Simulation summary

| compound | symmetry | case | functional | remark | result |
|---|---|---|---|---|---|
| SrLaAsSe | R3m, no. 160 | 600 K | r²SCAN+rVV10 | - | lattice contribution to the thermal conductivity along a within one grain of size 100 nm 3.5 W m-1 K-1; b-axis lattice thermal conductivity of a single 100 nm grain 3.5 W m-1 K-1; c-axis lattice thermal conductivity of a single 100 nm grain 2.5 W m-1 K-1 |
| Ta2NbRh | Ama2 | - | r2SCAN | metallic, and in good metals electrons carry most of the heat | bulk modulus divided by modulus of rigidity 2.09; speed of longitudinal sound waves 5.26 km/s; S-wave velocity V_S 2.84 km/s; Debye velocity 3.17 km/s; θ_Debye 367 K; minimum lattice thermal conductivity κ_min 0.92 W m-1 K-1 |